Calculated properties

Calculations on Na2NiTe [Cmcm] with DFT (PBE) yield a net magnetic moment of 0.00 μB per formula unit.
Calculations on scandium zirconium sulfide (ScZr₄S₈) [R3̄m, No. 166] with r2SCAN meta-GGA yield a net magnetic moment of 0.00 μB per formula unit.
With r²SCAN+rVV10, we obtain for indium zirconium titanium selenide (In₄ZrTiSe₁₀) [P1, No. 1] a net magnetic moment of 0.00 μB per formula unit.
With r2SCAN meta-GGA, we obtain for Mn4Fe2Ga3 [P-3m1] a net magnetic moment of 18.87 μB per formula unit.